- non-crystalline 50Sc2O3–50Ta2O5 (mol%): r²SCAN+rVV10 (remark: a learned potential made the glass; this method failed its lab check; its conductivities tend to be low) Allen–Feldman κ at 100 K 0.413 W/m-K, Allen–Feldman κ at 150 K 0.599 W/m-K, Allen–Feldman κ at 200 K 0.736 W/m-K, Allen–Feldman κ at 250 K 0.834 W/m-K, Allen–Feldman κ at 400 K 0.992 W/m-K, Allen–Feldman κ at 500 K 1.04 W/m-K
- non-crystalline 80.2ZnO–15.6Ga2O3–4.2In2O3 (mol%): r²SCAN+rVV10 (remark: a learned potential made the glass; this method failed its lab check; its conductivities tend to be low) Allen–Feldman κ at 100 K 0.466 W/m-K, Allen–Feldman κ at 150 K 0.592 W/m-K, Allen–Feldman κ at 200 K 0.673 W/m-K, Allen–Feldman κ at 250 K 0.728 W/m-K, Allen–Feldman κ at 400 K 0.810 W/m-K, Allen–Feldman κ at 500 K 0.835 W/m-K